Computed values

Co3Rh in P63/mmc
functional: DFT-PBE
net spin moment: 1.51 μ_B/atom

MgBeAl₂Te₅ in #8
functional: DFT-r2SCAN
net spin moment: 0.00 μ_B/atom